First-principles data

## SrIr (space group R-3m)
r²SCAN+rVV10 results
energy above the convex hull: 42 meV/atom
atomisation energy per atom: 5.03 eV per atom
total DOS at the Fermi energy: 0.73 per eV per atom
γ_bare: 3.44 mJ/(mol K²)
density: 7.07 g/cm^3
SOC-corrected formation energy: -0.256 eV per atom